Calculated properties

crystal; space group; method; result
Ag2Al; Cmcm; DFT (LDA); "conventional cell volume 187.7 Å³; number of atoms in the cell 12"
Co5Ni4Pt; P1; DFT (r2SCAN); "conventional cell volume (Z = 1) 111.8 Å³; volume per atom 11.18 Å³"
WNbS3Se; P3m1; PBE+D3(BJ); "conventional cell volume 111.5 Å³; number of atoms in the cell 6"
Rb2Na4Fe2O5; P4_2/mnm; PBE+U; "conventional cell volume 454.7 Å³; number of atoms in the cell 26"